DFT results

the bismuth hafnium selenide BiHfSe (P3m1, trigonal) was studied in r²SCAN+rVV10, where its layer strain upon isolation from the bulk equals 0.5 %, its center-to-center distance between adjacent layers in the bulk equals 7.13 Å and its closest atomic contact between neighboring layers equals 3.87 Å. YBr2F (P63/mmc) was studied in r²SCAN+rVV10, where its layer strain upon isolation from the bulk equals 0.0 %, its center-to-center distance between adjacent layers in the bulk equals 7.00 Å and its closest atomic contact between neighboring layers equals 3.89 Å.